hexagonal MoN₂ (molybdenum dinitride) in P6̄m2, calculated at 300 K
functional: DFT-r2SCAN
lattice thermal conductivity: 160 W/(m K)
isotopically pure lattice thermal conductivity: 210 W/(m K)
lattice thermal conductivity in 100 nm grains: 47 W/(m K)
lattice thermal diffusivity: 59 mm²/s
isochoric heat capacity: 2.62 MJ/(m³ K)
heat capacity weighted anharmonic linewidth percent of frequency: 0.20